Calculated properties

crystal & symmetry & method & remark & result \\
\hline
orthorhombic CaPbTi$_{2}$O$_{6}$ & Pmm2, No. 25 & DD-RSH-CAM & - & calculated smallest direct gap 5.249 eV \\
orthorhombic BaLaPtTe$_{3}$ & Cmcm, No. 63 & r2SCAN+rVV10 & - & volume 32.4 Å³ per atom \\
trigonal AlGa$_{3}$P$_{4}$ & P3m1, No. 156 & PET-MAD-S 1.6+D3(BJ) (machine-learned potential) & without LO-TO splitting & highest zone-center phonon 459 cm⁻¹ \\
orthorhombic Nb$_{5}$Ru & Cmmm, No. 65 & r2SCAN & - & volume 17.1 Å³ per atom \\